{"formula": "hexagonal MoS2 (0001)/cubic CaF2 (111)", "xc": "r2SCAN+rVV10 with HSE06 band edges", "Ev(MoS2) - Ev(CaF2) [eV]": 3.85, "Ec(MoS2) - Ec(CaF2) [eV]": -4.20}
{"formula": "orthorhombic P (010)/rhombohedral RbErO2 (0001)", "xc": "r2SCAN+rVV10 with HSE06 band edges", "remark": "4f levels left out", "Ev(P) - Ev(RbErO2) [eV]": 0.23, "Ec(P) - Ec(RbErO2) [eV]": -4.47}
{"formula": "P21/c La2Si2O7(001) on P-4m2 AlInP2(001) [zincblende (100)], fit 3", "xc": "r2SCAN+rVV10 with HSE06 band edges", "Ev(La2Si2O7) - Ev(AlInP2) [eV]": -2.51, "Ec(La2Si2O7) - Ec(AlInP2) [eV]": 2.25}
{"formula": "trigonal GeO2 (10-10)/cubic Mg2Sn (111)", "xc": "r2SCAN+rVV10 with HSE06 band edges", "Ev(GeO2) - Ev(Mg2Sn) [eV]": -4.85, "Ec(GeO2) - Ec(Mg2Sn) [eV]": 0.537}
{"formula": "tetragonal CuInSe2 (110)/tetragonal CuInS2 (110)", "xc": "r2SCAN+rVV10 with dielectric-dependent hybrid r2SCAN band edges", "Ev(CuInSe2) - Ev(CuInS2) [eV]": 0.19, "experiment": "the interface of CuInS2 with CuInSe2: valence band offset = 0.87 eV (in size, core-level XPS)"}
{"formula": "P-3m1 Ge2Sb2Te5(0001) on P63mc BeO(11-20)", "xc": "r2SCAN+rVV10 with HSE06 band edges", "Ev(Ge2Sb2Te5) - Ev(BeO) [eV]": 3.86, "Ec(Ge2Sb2Te5) - Ec(BeO) [eV]": -5.40}
{"formula": "Fm-3m Mg2Si(110) on F-43m BP(110)", "xc": "r2SCAN+rVV10 with HSE06 band edges", "Ev(Mg2Si) - Ev(BP) [eV]": 0.511, "Ec(Mg2Si) - Ec(BP) [eV]": -0.901}
{"formula": "trigonal CaSb2O6 (10-11)/tetragonal SrWO4 (101)", "xc": "r2SCAN+rVV10 with HSE06 band edges", "Ev(CaSb2O6) - Ev(SrWO4) [eV]": -0.78, "Ec(CaSb2O6) - Ec(SrWO4) [eV]": -1.93}
{"formula": "wurtzite-stannite Cu2ZnSiS4 (010)/trigonal La2O3 (01-11)", "xc": "r2SCAN+rVV10 with HSE06 band edges", "Ev(Cu2ZnSiS4) - Ev(La2O3) [eV]": 1.30, "Ec(Cu2ZnSiS4) - Ec(La2O3) [eV]": -1.28}
{"formula": "trigonal SnS2 (0001)/InSe (0001) [P63/mmc], coincidence cell 2", "xc": "r2SCAN+rVV10 with HSE06 band edges", "Ev(SnS2) - Ev(InSe) [eV]": -1.52, "Ec(SnS2) - Ec(InSe) [eV]": -0.363}
{"formula": "chalcopyrite-type CuPN2 (101)/PbFCl-type LaSF (001)", "xc": "r2SCAN+rVV10 with HSE06 band edges", "Ev(CuPN2) - Ev(LaSF) [eV]": 0.46, "Ec(CuPN2) - Ec(LaSF) [eV]": 1.39}
{"formula": "hexagonal MoTe2 (0001)/wurtzite-stannite Cu2ZnSiS4 (010)", "xc": "r2SCAN+rVV10 with HSE06 band edges", "Ev(MoTe2) - Ev(Cu2ZnSiS4) [eV]": 0.10, "Ec(MoTe2) - Ec(Cu2ZnSiS4) [eV]": -1.39}